| crystal | space group | system | method | remark | r2SCAN E_act for surface dissociation of H2 (gas-phase initial state) [eV] |
|---|---|---|---|---|---|
| La3Ir3O11 | Pn-3 | (110) face | r2SCAN | on the O side of (110), with the saddle 0.18 eV below the gas | 0 |